DFT results

When BaPbSiO3(SeO3) in P1 is calculated with HSE06 with spin-orbit coupling, the Rashba coefficient of the conduction edge in HSE06 is 0.23 eV Å, the share of the conduction edge's spins on one axis in HSE06 is 79 %, the overall share of the conduction edge's spins on one axis in HSE06 is 79 %, the valley splitting of the valence edge in HSE06 is 0.000 meV and the excess of the least direct gap over the band gap with spin-orbit coupling in HSE06 is 0.28 eV.